Computed values

PtAl(100) on AgInS2(110) by r²SCAN+rVV10 -> minimum interfacial distance 2.29 Å, interface dipole -0.751 eV
ZrIr3(100) on InN(10-10) by r²SCAN+rVV10 -> minimum interfacial distance 2.08 Å, interface dipole 0.217 eV
R-3m Pt2Te3(0001) on P-31m Li2ZrF6(10-10) by r²SCAN+rVV10 -> minimum interfacial distance 3.30 Å, interface dipole 0.240 eV
Fm-3m Ag(111) on R-3 Y6WO12(10-11) by r²SCAN+rVV10 -> minimum interfacial distance 2.32 Å, interface dipole 2.20 eV
ScB12(111) on GeS(100), lattice match 2 by r²SCAN+rVV10 -> minimum interfacial distance 1.95 Å, interface dipole 1.17 eV
AlSb(100) on ZnTe(100), lattice match 2 by r²SCAN+rVV10 -> minimum distance across the interface 2.57 Å
Pm-3m TmMg(110) on Ia-3 Lu2O3(110) by r²SCAN+rVV10 -> minimum interfacial distance 2.11 Å, interface dipole 2.61 eV
BiAlO3(11-20) on MgSc2S4(110) by r²SCAN+rVV10 -> minimum interfacial distance 1.90 Å